Crystal	Symmetry	Theory	Result
Cs4AgPO4	P21/c	r²SCAN	unit-cell volume (40 atoms) 1056 Å³; volume per atom 26.39 Å³
cubic ScCo4Zn	F-43m	r²SCAN	unit-cell volume 309.1 Å³; number of atoms in the cell 24; volume per atom 12.88 Å³
trigonal Ba3AsPO2Se6	P3m1	MACE-MPA-0 (machine-learned potential)	unit-cell volume (13 atoms) 379.7 Å³; volume per atom 29.21 Å³
γ-In2S3	-	r²SCAN	unit-cell volume 118.0 Å³; number of formula units Z 1; volume per atom 23.61 Å³
PtCu5Al4	P3m1	EAM (force field)	unit-cell volume (10 atoms) 139.8 Å³
cubic Bi2Th3Te5	I-43m	r2SCAN+rVV10	unit-cell volume 1336 Å³; number of atoms in the cell 40; volume per atom 33.41 Å³
tetragonal ZrTiAl2	P4/mmm	r²SCAN	unit-cell volume (4 atoms) 70.60 Å³
monoclinic Ga6AlInAs7Sb	Cm	PET-OMat-S (machine-learned potential)	unit-cell volume 806.7 Å³; number of formula units Z 2
tetragonal Th2Au	I4/mcm	r2SCAN+rVV10	unit-cell volume (Z = 4) 329.8 Å³; volume per atom 27.49 Å³
monoclinic Cd4S3Se	Cm	r²SCAN	unit-cell volume 419.6 Å³; number of formula units Z 2
TiTaGe2Si2	F222	r²SCAN	unit-cell volume 361.3 Å³; number of formula units Z 4
hexagonal YGaO3	P63cm	r²SCAN	unit-cell volume 368.7 Å³; number of atoms in the cell 30
Ba3SrTa2O9	P-3m1	r2SCAN+D3(BJ)-ATM	unit-cell volume 231.1 Å³; number of formula units Z 1; volume per atom 15.41 Å³
monoclinic Cd3Hg4SSe6	Cm	Stillinger-Weber (force field)	unit-cell volume 770.1 Å³; number of atoms in the cell 28; volume per atom 27.50 Å³
orthorhombic YSc6GaN8	Cmmm	PET-MAD-S 1.6 (machine-learned potential)	unit-cell volume 368.6 Å³; number of atoms in the cell 32
SnAsSe3	R3m	r2SCAN+rVV10	unit-cell volume (hexagonal axes) 365.7 Å³; number of atoms in the cell 15
trigonal Ag3AuSn2	P-3m1	PBEsol	unit-cell volume 116.3 Å³; number of formula units Z 1
rhombohedral SrMgAsI	R-3m	HSE06+D3(BJ)	unit-cell volume (hexagonal axes) 723.8 Å³; number of atoms in the cell 24; volume per atom 30.16 Å³
PdZn3	P63/mmc	PBEsol	unit-cell volume (Z = 2) 109.3 Å³
tetragonal Pd2HgCu3	P4/mmm	HSE06	unit-cell volume 86.64 Å³; number of formula units Z 1
trigonal CaAlSiH	P3m1	r2SCAN+rVV10	unit-cell volume 69.11 Å³; number of atoms in the cell 4; volume per atom 17.28 Å³
triclinic BiZrO4	P-1	HSE06	unit-cell volume 316.6 Å³; number of atoms in the cell 24
tetragonal LaGe2TaO8	I-4m2	PBEsol	unit-cell volume 302.5 Å³; number of formula units Z 2; volume per atom 12.61 Å³
trigonal Ru2NiAl3	P-3m1	LDA	unit-cell volume (6 atoms) 74.42 Å³; volume per atom 12.40 Å³